Simulation summary

| Compound | Symmetry | System | Theory | Remark | Result |
|---|---|---|---|---|---|
| zinc-blende SiGe | F-43m | +1.2% shear strain between [001] and [110] | DFT-PBEsol | - | lowest optical phonon at the zone centre (negative if imaginary) 404.1 cm⁻¹; mean lattice thermal conductivity at 300 K 109.7 W/(m K); mean lattice thermal conductivity at 300 K with a single isotope of each element 150.2 W/(m K) |
| NaZnPO₄ | P2₁/c, #14 | H in an interstitial position (Hᵢ) | DD-RSH-CAM | - | transition level above valence band (+1/-1) 6.49 eV; transition level below conduction band (+1/-1) 2.52 eV |
| Ti₂As | - | (001) thin film, about 14 Å thick, with Nb for the outermost Ti | DFT (LDA) | - | work function 3.8 eV |
| B2 RuAl | Pm-3m | - | DFT-r2SCAN | - | elastic constant C11 349 GPa; elastic constant C33 349 GPa |
| Na₅Mo₂F₁₃ | C2/m, #12 | - | DFT-HSE06 | - | sizes of the largest moments within atomic spheres (Mo) 1.16 μB |
| KTi₅Se₈ | C2/m, #12 | (201̄) surface, terminated by a half layer of K over Se | DFT-r2SCAN | - | surface energy 0.2 J/m² |
| Ba₂InO₃F | P4/nmm, #129 | -2% biaxial strain in the (001) plane | PET-OMAD-S (machine-learned potential) | - | volume 17 Å³ per atom |
| ZrNb₃C₂P₂ | P3m1, #156 | - | DFT-r2SCAN | - | volume 14 Å³ per atom |
| Pd₂Cu₃Ag | P4/mmm, #123 | - | DFT-r2SCAN | - | volume 14 Å³ per atom |
| Hf3Ge2 | P4/mbm | - | PBEsol+SOC | - | superconducting temperature at other mu star (0.10) 0.56 K; superconducting temperature at other mu star (0.16) 0.00 K |
| HfTi2NiCu2Al3 | Amm2 | - | DFT-r2SCAN | - | wavelength (dip in reflectance) 450 nm; reflectance (dip in reflectance) 46 % |
| CaF₂ | - | interstitial Na diffusion, fluorite-type, +1 charge state | RPA+ on r²SCAN's orbitals | this method missed its lab check | migration barrier (in all three dimensions) 2.66 eV |
| Nb₂SiTe₄ | P2/m, #10 | - | r²SCAN+rVV10 | - | states at Fermi level with spin-orbit coupling 0.24 per eV per atom |
| C₁₀H₁₀CdCl₄N₂ | C2/c, #15 | - | r²SCAN+rVV10 | - | bulk modulus 27 GPa |
| K4Y3SbSe8 | R-3m | at 300 K | r²SCAN+rVV10 | - | lattice thermal conductivity within one 100 nm grain (a) 2.4 W/(m K); lattice thermal conductivity within one 100 nm grain (b) 2.4 W/(m K); lattice thermal conductivity within one 100 nm grain (c) 1.5 W/(m K) |
| Rb₂PbCl₆ | Fm3̄m, #225 | - | r²SCAN+SOC | - | undoped carriers of each sign (900 K) 2e+16 per cm³ |
| Sr₂Mn₂O₅ | Pbam, #55 | - | harmonic phonons (r²SCAN+U, with PBEsol+U's Born charges) | - | lowest optical phonon at Γ (negative if imaginary) by r2SCAN+U 86 cm⁻¹; highest phonon at Γ without the LO shift by r2SCAN+U 646 cm⁻¹; lowest phonon among the waves that double the cell (negative if imaginary) by r2SCAN+U 56 cm⁻¹; most imaginary phonon (negative, or 0 if there is none) by r2SCAN+U 0 cm⁻¹; top of the phonon spectrum by r2SCAN+U 732 cm⁻¹; mean phonon frequency by r2SCAN+U 312 cm⁻¹ |
| CsAgCdTeSe | Pnma, #62 | - | HSE06+D3 | - | net moment 0.0 μB per atom |
| LaIrB | P2₁/c, #14 | - | DFT-PBEsol | - | net moment 0.0 μB per atom |
| ScRu6Ga5 | Cmmm | - | DFT-r2SCAN | - | log moment slope with log volume 8.12; hydrostatic bulk modulus 205 GPa |
| SrCa₂YPt | P4/mmm, #123 | - | DFT-r2SCAN | - | quadrupole coupling size (Ca) 5.31 MHz; highest NQR line (Ca) 1.14 MHz; field gradient Vzz (Y) -9.89 ×10²¹ V/m²; field gradient's asymmetry (Y) 0.00 |
| Ba₃NiO₄ | R3̄c, #167 | - | PBEsol+SOC | - | largest spin moment on one atom 1.249 μB; largest orbital moment on one atom, in size 0.042 μB |
| a-Ge₃₈Se₃₄S₂₈ (at.%) | - | - | r²SCAN+rVV10 | a learned potential made the glass; this method failed its lab check; its conductivities tend to be low | Allen-Feldman thermal conductivity at 300 K 0.182 W/(m K); thermal diffusivity at 300 K 0.133 mm²/s |
| Y₂Sc₄C₃S₃ | C2/c, #15 | - | r²SCAN shifted to the HSE06 gap | - | refractive index at long wavelengths 3.35; electronic permittivity 11.2; refractive index at 589 nm 3.52; birefringence at long wavelengths 0.314; birefringence at 589 nm 0.366; onset of direct absorption at 1 per μm 1.13 eV |